| Formula | Space group | Functional | Result |
|---|---|---|---|
| BaSrPdAg | F-43m | DFT-r2SCAN | bare Drude plasma energy 4.13 eV; lowest-energy plasmon 1.13 eV; width of the transparency window above the plasmon 0.00 eV; fraction of incident sunlight absorbed by an opaque specimen 50 %; visible light transmittance of a 10 nm film 31 %; average interband ε₂ between 800 and 2500 nm 6.9 |
| LaAsS | I4/mmm | DFT-r2SCAN | bare Drude plasma energy 4.89 eV; lowest principal unscreened plasma frequency 0.25 eV; lowest-energy plasmon 15.92 eV; −ε′/ε″ (633 nm) 0.08; fraction of incident sunlight absorbed by an opaque specimen 47 % |